First-principles data

tetragonal Ru2MnGa (P4/mmm) by r2SCAN -> ħω_p (intraband, unscreened) 4.83 eV, minimum unscreened ħω_p over polarizations 4.67 eV, energy of the lowest plasmon mode 19.79 eV, solar absorptance of an opaque sample 41 %, visible light transmission (VLT) through a 10 nm film 23 %, spectral extent of optical hyperbolicity 0.00 eV
Sc4TiAs5 (I4/m) by r2SCAN -> ħω_p (intraband, unscreened) 3.16 eV, minimum unscreened ħω_p over polarizations 3.09 eV, energy of the lowest plasmon mode 17.73 eV, solar absorptance of an opaque sample 56 %, visible light transmission (VLT) through a 10 nm film 29 %, spectral extent of optical hyperbolicity 0.00 eV
orthorhombic Y8Rh3Pt2 (Cmmm) by r2SCAN -> ħω_p (intraband, unscreened) 3.41 eV, minimum unscreened ħω_p over polarizations 3.02 eV, energy of the lowest plasmon mode 11.43 eV, LSPR quality factor −ε′/ε″ (λ = 633 nm) 0.28, solar absorptance of an opaque sample 46 %, visible light transmission (VLT) through a 10 nm film 38 %
hexagonal HfZn5 (P-62m) by r2SCAN -> ħω_p (intraband, unscreened) 3.93 eV, minimum unscreened ħω_p over polarizations 3.77 eV, energy of the lowest plasmon mode 12.95 eV, solar absorptance of an opaque sample 44 %, visible light transmission (VLT) through a 10 nm film 18 %, spectral extent of optical hyperbolicity 0.00 eV
monoclinic YRh3P2 (C2/m) by r2SCAN -> ħω_p (intraband, unscreened) 2.26 eV, minimum unscreened ħω_p over polarizations 1.22 eV, energy of the lowest plasmon mode 19.45 eV, solar absorptance of an opaque sample 48 %, visible light transmission (VLT) through a 10 nm film 22 %, spectral extent of optical hyperbolicity 0.00 eV
orthorhombic MgZnGe (Pnma) by r2SCAN -> ħω_p (intraband, unscreened) 3.12 eV, minimum unscreened ħω_p over polarizations 2.82 eV, energy of the lowest plasmon mode 14.47 eV, solar absorptance of an opaque sample 46 %, visible light transmission (VLT) through a 10 nm film 10 %, spectral extent of optical hyperbolicity 0.00 eV
orthorhombic LaYRh6B4 (Pmmm) by r2SCAN -> ħω_p (intraband, unscreened) 4.52 eV, minimum unscreened ħω_p over polarizations 2.61 eV, energy of the lowest plasmon mode 12.71 eV, LSPR quality factor −ε′/ε″ (λ = 633 nm) 0.13, solar absorptance of an opaque sample 41 %, visible light transmission (VLT) through a 10 nm film 30 %
Ti6MnTe2 (P-62m) by r2SCAN -> ħω_p (intraband, unscreened) 2.24 eV, minimum unscreened ħω_p over polarizations 1.55 eV, energy of the lowest plasmon mode 18.00 eV, LSPR quality factor −ε′/ε″ (λ = 633 nm) 0.05, solar absorptance of an opaque sample 43 %, visible light transmission (VLT) through a 10 nm film 23 %
ScRhPtAl (F-43m) by r2SCAN -> ħω_p (intraband, unscreened) 5.87 eV, energy of the lowest plasmon mode 15.60 eV, LSPR quality factor −ε′/ε″ (λ = 633 nm) 0.37, solar absorptance of an opaque sample 44 %, visible light transmission (VLT) through a 10 nm film 46 %, interband ε_2 averaged over 800–2500 nm 15
tetragonal W4Mo5Cr (P4/mmm) by r2SCAN -> ħω_p (intraband, unscreened) 6.90 eV, minimum unscreened ħω_p over polarizations 6.72 eV, energy of the lowest plasmon mode 15.65 eV, solar absorptance of an opaque sample 36 %, visible light transmission (VLT) through a 10 nm film 15 %, spectral extent of optical hyperbolicity 0.00 eV
tetragonal ScCo2B2 (I4/mmm) by r2SCAN -> ħω_p (intraband, unscreened) 5.14 eV, minimum unscreened ħω_p over polarizations 4.53 eV, energy of the lowest plasmon mode 8.30 eV, solar absorptance of an opaque sample 43 %, visible light transmission (VLT) through a 10 nm film 23 %, spectral extent of optical hyperbolicity 0.00 eV
tetragonal BaRuGe (P4/nmm) by r2SCAN+rVV10 -> ħω_p (intraband, unscreened) 1.34 eV, minimum unscreened ħω_p over polarizations 1.10 eV, energy of the lowest plasmon mode 11.41 eV, solar absorptance of an opaque sample 53 %, visible light transmission (VLT) through a 10 nm film 34 %, spectral extent of optical hyperbolicity 0.00 eV
tetragonal YPd5Sn (P4/mmm) by r2SCAN -> ħω_p (intraband, unscreened) 4.01 eV, minimum unscreened ħω_p over polarizations 3.78 eV, interband absorption edge 0.31 eV, LSPR quality factor −ε′/ε″ (λ = 633 nm) 0.01, solar absorptance of an opaque sample 45 %, visible light transmission (VLT) through a 10 nm film 19 %
Nb3AsS3 (P63/m) by r2SCAN -> ħω_p (intraband, unscreened) 2.12 eV, minimum unscreened ħω_p over polarizations 1.36 eV, energy of the lowest plasmon mode 20.71 eV, solar absorptance of an opaque sample 57 %, visible light transmission (VLT) through a 10 nm film 33 %, spectral extent of optical hyperbolicity 0.00 eV
SrNi6Si4 (P-6m2) by r2SCAN -> ħω_p (intraband, unscreened) 3.37 eV, minimum unscreened ħω_p over polarizations 2.71 eV, energy of the lowest plasmon mode 16.84 eV, LSPR quality factor −ε′/ε″ (λ = 633 nm) 0.02, solar absorptance of an opaque sample 43 %, visible light transmission (VLT) through a 10 nm film 29 %
tetragonal Pd5PbP (P4/mmm) by r2SCAN -> ħω_p (intraband, unscreened) 4.40 eV, minimum unscreened ħω_p over polarizations 4.30 eV, LSPR quality factor −ε′/ε″ (λ = 633 nm) 0.20, solar absorptance of an opaque sample 40 %, visible light transmission (VLT) through a 10 nm film 21 %, spectral extent of optical hyperbolicity 0.00 eV
rhombohedral La5Y3S8 (R-3m) by r2SCAN -> ħω_p (intraband, unscreened) 5.24 eV, energy of the lowest plasmon mode 12.09 eV, LSPR quality factor −ε′/ε″ (λ = 633 nm) 1.8, solar absorptance of an opaque sample 32 %, visible light transmission (VLT) through a 10 nm film 74 %, spectral extent of optical hyperbolicity 0.00 eV
tetragonal Ta2WBe2 (P4/mbm) by r2SCAN -> ħω_p (intraband, unscreened) 4.66 eV, minimum unscreened ħω_p over polarizations 4.01 eV, energy of the lowest plasmon mode 21.98 eV, solar absorptance of an opaque sample 44 %, visible light transmission (VLT) through a 10 nm film 27 %, spectral extent of optical hyperbolicity 0.00 eV
Ba3In2Al2 (C2/m) by r2SCAN -> ħω_p (intraband, unscreened) 2.34 eV, minimum unscreened ħω_p over polarizations 1.12 eV, energy of the lowest plasmon mode 9.47 eV, solar absorptance of an opaque sample 51 %, visible light transmission (VLT) through a 10 nm film 35 %, spectral extent of optical hyperbolicity 0.00 eV
tetragonal Hf2ZrTiN (P4/mmm) by r2SCAN -> ħω_p (intraband, unscreened) 4.27 eV, minimum unscreened ħω_p over polarizations 3.73 eV, energy of the lowest plasmon mode 9.70 eV, solar absorptance of an opaque sample 43 %, visible light transmission (VLT) through a 10 nm film 24 %, spectral extent of optical hyperbolicity 0.00 eV
monoclinic Zr5Al (Cm) by r2SCAN -> ħω_p (intraband, unscreened) 2.56 eV, minimum unscreened ħω_p over polarizations 1.77 eV, energy of the lowest plasmon mode 16.39 eV, LSPR quality factor −ε′/ε″ (λ = 633 nm) 0.11, solar absorptance of an opaque sample 38 %, visible light transmission (VLT) through a 10 nm film 20 %
Y2MgZn4Al3 (P-4m2) by r2SCAN -> ħω_p (intraband, unscreened) 5.05 eV, minimum unscreened ħω_p over polarizations 4.85 eV, energy of the lowest plasmon mode 13.20 eV, LSPR quality factor −ε′/ε″ (λ = 633 nm) 0.00, solar absorptance of an opaque sample 40 %, visible light transmission (VLT) through a 10 nm film 20 %
monoclinic BiNbNiSe3 (P2_1/m) by r2SCAN -> ħω_p (intraband, unscreened) 2.43 eV, minimum unscreened ħω_p over polarizations 1.73 eV, energy of the lowest plasmon mode 18.45 eV, solar absorptance of an opaque sample 55 %, visible light transmission (VLT) through a 10 nm film 33 %, spectral extent of optical hyperbolicity 0.00 eV
La6Al2CO (Fm-3m) by r2SCAN -> ħω_p (intraband, unscreened) 3.22 eV, energy of the lowest plasmon mode 8.98 eV, LSPR quality factor −ε′/ε″ (λ = 633 nm) 0.41, solar absorptance of an opaque sample 45 %, visible light transmission (VLT) through a 10 nm film 31 %, interband ε_2 averaged over 800–2500 nm 23